First-principles data

[DFT (LDA)] O6SW in R-3: cell volume (hexagonal axes) = 230.5 Å³, number of formula units Z = 3
[PET-MAD-S 1.6 (machine-learned potential)] η-AuSn4 in Ccce: cell volume (20 atoms) = 511.7 Å³